MgCd2Se3 in Imm2, temperature: 300, mass of: Cd, mass: 200.6 by Boltzmann equation in r2SCAN+rVV10, with Cd's mass set to 200.6 => share of the lattice thermal conductivity that is tunnelling between modes at 300 K by the Boltzmann equation in r2SCAN, with one element's mass changed 1.51 %, share of the heat-carrying phonons' scattering that is by four-phonon collisions at 300 K by the Boltzmann equation in r2SCAN, with one element's mass changed 22.4 %, free path beyond which half of the heat is carried at 300 K by the Boltzmann equation in r2SCAN, with one element's mass changed 135.1 nm, lattice thermal conductivity along a at 300 K by the Boltzmann equation in r2SCAN, with one element's mass changed 4.75 W/(m K), lattice thermal conductivity along b at 300 K by the Boltzmann equation in r2SCAN, with one element's mass changed 3.31 W/(m K), lattice thermal conductivity along c at 300 K by the Boltzmann equation in r2SCAN, with one element's mass changed 4.05 W/(m K)
GaAu2Mg in P63/mmc, #194, Al_Ga, 1 out of 8 by HSE06 => substitution energy -0.35 eV
PdBaAs2 in Cmcm, #63, CB electrons by r2SCAN + SOC (remark: The undoped crystal's own electrons and holes change the coefficient by 10 μV/K or more up to 10²¹ per cm³ at 300 K, up to 10²¹ at 600 K and up to 10²¹ at 900 K, and the second set's often at heavier doping and lower temperature too. Those values, of which some even have their sign reversed, hang on the overlap, and on giving electrons and holes the same relaxation time. r2SCAN can close a real gap) => Seebeck coefficient at 600 K (doping 1e+18 per cm³) 1 μV/K, Seebeck coefficient at 600 K (doping 1e+19 per cm³) 1 μV/K, Seebeck coefficient at 600 K (doping 1e+20 per cm³) 1 μV/K
HfFeIrIn in F-43m, -2.4% biaxial strain in the (110) plane by HSE06 => volume 15.4 Å³/atom
GeSi7 in Cmm2, #35 by r2SCAN (remark: without LO-TO splitting) => highest zone-center phonon 530 cm-1
Bi2S5 in P63/mmc, #194 by r2SCAN+rVV10 => magnetic moment 0.00 μB/atom
AgIO3 in Pca21 by r2SCAN, corrected for spin-orbit coupling => formation energy -0.31 eV/atom [observed: formation enthalpy = -40.9 kcal/mol, or -0.355 eV/atom (298 K)]
RuY2Si in Amm2, #38 by PBEsol+DMFT => largest lasting moment of a d shell in the paramagnet 0.000 μB, largest instantaneous moment of a d shell 1.460 μB, mass enhancement of the quasiparticles 1.045